According to r2SCAN meta-GGA, SnSi4 (I-4m2) has a lowest zone-center optical phonon frequency (negative if imaginary) of 64.69 cm^-1.

According to r2SCAN meta-GGA, YNi₃Ga₂ (Cmmm, no. 65) has an Y 4d electron count per atom (filled states) of 2.1, an EF-referenced center of mass of the occupied Y 4d partial DOS of -2.63 eV, a Ni 3d electron count per atom (filled states) of 8.9, an EF-referenced center of mass of the occupied Ni 3d partial DOS of -1.89 eV, a Ga 4s electron count per atom (filled states) of 1.1 and an EF-referenced center of mass of the occupied Ga 4s partial DOS of -7.41 eV.

According to r2SCAN meta-GGA, TiTaWMo (Pm, no. 6) has a formation enthalpy of -0.1 eV atom⁻¹.

At the r2SCAN meta-GGA level, the (100) WSb₂O₆ surface (P1̄, no. 2) (top layer Sb, then O and O, from the bulk band edges) shows a surface ionization potential (IP) of 6.0 eV.

At the r2SCAN meta-GGA level, NbNi₂Pd (Pmmn, no. 59) shows a colour parameter L* of 81, a CIELAB a* (+ red, − green) of 0.00, a b* coordinate in CIELAB colour space of -1 and a chroma in the CIE L*a*b* colour space of 1.

At the r2SCAN meta-GGA level, the (201̄) Ca₂SnO₂S₂ surface (C2/m, no. 12) (top layer Ca, then O) shows an E_surf of 0.6 J/m2.

According to B1WC, CdSe (P63/mmc) (remark: doubtful) has a calculated energy band gap of 1.1 eV. In experiments on CdSe (phase not stated), the band gap is 1.74 eV (bulk material).

According to r2SCAN meta-GGA, Pd2AgBi (Fm-3m) has a (1/ρ)(dρ/dT) at 300 K of 0.34 % per K, a ρ(77 K) of 5.3 uOhm cm, an electrical resistivity ρ at 300 K of a 8 nm wire oriented along the most favourable of the three axes of 37 uOhm cm, a 300 K current-weighted mean free path of conduction electrons of 5.8 nm, a Drude scattering time τ at 300 K of 6.1 fs and a Wiedemann–Franz estimate of κe at T = 300 K of 32 W/mK.

At the HSE06 hybrid DFT level, a complex of a Cl dopant on an O site and a N dopant on an O site in cuprite (cuprous oxide) (remark: Cl_O–N_O(-1) has rearranged away from the named sites; Cl_O–N_O can rearrange into a lower defect; the host may rearrange around Cl_O(-1)) shows a pair binding energy (Fermi level at the conduction band minimum, positive if bound) of -0.20 eV.

According to r2SCAN meta-GGA, a two-dimensional structure of germanium phosphide (2L, parallel orientation, P eclipsing P) has an ionization potential (IP) of 5.7 eV.

At the r2SCAN+rVV10 level, Rb₂HgUCl₆ (P2₁/m, no. 11) shows an energy above the hull (EAH) of 78 meV per atom, a cohesion energy of 3.64 eV atom⁻¹, a D_calc of 4.03 g/cm^3 and a formation energy per atom including spin-orbit coupling of -2.000 eV atom⁻¹.

At the r2SCAN+rVV10 level, Y₆Sn₂BiTe₃ (C2/m, no. 12) shows a B0 of 60 GPa.